Calculated properties

Ca3SnSe4 [P4/mmm]
functional: r²SCAN+rVV10
magnetic moment per formula unit: 0.00 μB